Computed values

Compound	Space group	System	Functional	Remark	Result
Ag6AuSb	P4/mmm	-	r²SCAN	-	4d orbital population per Ag atom (occupied states) 9.9; E_F-referenced center of mass of the occupied Ag 4d partial DOS -4.90 eV; 5d orbital population per Au atom (occupied states) 9.8; E_F-referenced center of mass of the occupied Au 5d partial DOS -4.32 eV; 5s orbital population per Sb atom (occupied states) 1.8; E_F-referenced center of mass of the occupied Sb 5s partial DOS -9.56 eV
Ca3WO6	R-3	F_O defect, Wyckoff position 18f (0.03, 0.19, 0.4)	r2SCAN with HSE06 band edges	further charges may be stable	(+/0) CTL above the VBM 3.63 eV; (+/0) CTL below the CBM 1.24 eV
PdSb2F12	P-1	-	r2SCAN+rVV10	-	m_e* 6.70 m0
Cr3Co	Pm-3n	-	LDA	doubtful	V/N 10.6 Å3/atom
SbSeBr	P3m1	-	HSEsol	-	calculated minimum direct band gap 1.318 eV; median photon energy of the optical transitions 4.029 eV
Zr2CN	Pmma	-	r2SCAN+SOC	-	ΔH_f -1.38 eV atom⁻¹
Ba2Ca2PBiO	I4mm	Sr_Ba defect (6-fold site), 1 out of 10	LDA	doubtful: it includes the strain energy of another functional's geometry	ΔE_sub -0.06 eV
Sc6Ir5Zn	Immm	-	r²SCAN	-	bare Drude plasma energy 3.44 eV; minimum unscreened plasma energy over polarizations 3.20 eV; first (lowest) plasmon energy 13.08 eV; plasmonic FOM (−Re ε/Im ε) at 633 nm 0.66; solar absorptance of an opaque sample 39 %; light transmittance τ_v of a 10 nm layer 42 %
Cu6FeSnS8	F-43m	-	r²SCAN	-	average Cu Bader charge 0.62 e; average Fe Bader charge 1.18 e; average Sn Bader charge 1.55 e; average S Bader charge -0.81 e
K2HfPoO6	Fm-3m	Zr substituting for Hf, 1 in 4	DD-r2SCANH	doubtful	calculated max. energy gap near E_F 2.845 eV
Cr2MnSi	Immm	-	r²SCAN	-	3d orbital population per Cr atom (occupied states) 5.2; E_F-referenced center of mass of the occupied Cr 3d partial DOS -2.65 eV; 3d orbital population per Mn atom (occupied states) 6.1; E_F-referenced center of mass of the occupied Mn 3d partial DOS -2.09 eV; 3p orbital population per Si atom (occupied states) 2.9; E_F-referenced center of mass of the occupied Si 3p partial DOS -4.69 eV
Pa6UN12	R-3	-	r²SCAN	-	mean Pa Bader volume 16.4 Å^3; mean U Bader volume 15.4 Å^3; mean N Bader volume 13.5 Å^3
ScAgSn	P63mc	-	r²SCAN	-	3d orbital population per Sc atom (occupied states) 1.8; E_F-referenced center of mass of the occupied Sc 3d partial DOS -2.04 eV; 4d orbital population per Ag atom (occupied states) 9.7; E_F-referenced center of mass of the occupied Ag 4d partial DOS -5.76 eV; 5s orbital population per Sn atom (occupied states) 1.5; E_F-referenced center of mass of the occupied Sn 5s partial DOS -8.11 eV
UFeGa5	I4/mmm	-	r²SCAN	-	average DOS within approximately ±0.4 eV of the Fermi level 0.599 states/eV per atom; spin polarization around the Fermi energy -23.63 %; max. atomic spin moment m_s 2.383 Bohr magnetons
Li2O2	C2/m	N_O defect	r2SCAN with HSE06 band edges	-	ZPL energy for hole capture by the -1 charge state 3.66 eV; lattice relaxation energy for hole capture by the -1 charge state 1.57 eV; average phonon energy for hole capture in charge state -1 85 meV; lower limit of the Huang-Rhys parameter for hole capture at q = -1 18.5; classical energy barrier for hole capture by multiphonon emission at charge -1 0.69 eV; PL band maximum ħω_max for radiative capture of a VBM hole in charge state -1 2.09 eV
Sn4MoO11	P-1	-	r²SCAN	-	V/N 12.0 Å3/atom